Simulation summary

Task: estimate the DFT-r2SCAN result for La5Sn3I (P63/mcm).
Answer: total m_s (with SOC) 1.98 μB per formula unit

Task: estimate the DFT-r2SCAN result for WNi₁₄Al (P4/mmm).
Answer: total m_s (with SOC) 5.94 μB per formula unit

Q: What does DFT-r2SCAN give for Y5Au (C2/m)?
A: The total m_s (with SOC) is 1.44 μB per formula unit.